{"compound": "ZrPd5Pt6", "space_group": "Immm", "method": "r2SCAN", "interband ε2 (3 eV)": 14, "interband ε2 (5 eV)": 6.5}
{"compound": "Mg4PdAg", "space_group": "P4/mmm", "method": "r2SCAN", "interband ε2 (0.5 eV)": 50, "interband ε2 (0.75 eV)": 52, "interband ε2 (1 eV)": 25, "interband ε2 (1.25 eV)": 13, "interband ε2 (1.5 eV)": 10, "interband ε2 (2 eV)": 19}
{"compound": "La3NiRh2InSn2", "space_group": "Amm2", "method": "r2SCAN", "interband ε2 (0.5 eV)": 40, "interband ε2 (0.75 eV)": 30, "interband ε2 (1 eV)": 25, "interband ε2 (1.25 eV)": 24, "interband ε2 (1.5 eV)": 28, "interband ε2 (2 eV)": 21}
{"compound": "Nb2Ni2Pt", "space_group": "P4/mbm", "method": "r2SCAN", "interband ε2 (3 eV)": 29, "interband ε2 (5 eV)": 11}
{"compound": "Mg2PdAu5", "space_group": "Pbam", "method": "r2SCAN", "interband ε2 (0.5 eV)": 133, "interband ε2 (0.75 eV)": 60, "interband ε2 (1 eV)": 30, "interband ε2 (1.25 eV)": 19, "interband ε2 (1.5 eV)": 15, "interband ε2 (2 eV)": 10}
{"compound": "Au14ZnGa", "space_group": "Cmmm", "method": "r2SCAN", "interband ε2 (0.5 eV)": 96, "interband ε2 (0.75 eV)": 35, "interband ε2 (1 eV)": 18, "interband ε2 (1.25 eV)": 9.7, "interband ε2 (1.5 eV)": 6.4, "interband ε2 (2 eV)": 4.3}
{"compound": "Sr2Ag3ZnGa4", "space_group": "P-4m2", "method": "r2SCAN", "interband ε2 (3 eV)": 4.7, "interband ε2 (5 eV)": 4.3}
{"compound": "Sc2MgPd4Sn", "space_group": "R-3m", "method": "r2SCAN", "interband ε2 (3 eV)": 9.5, "interband ε2 (5 eV)": 11}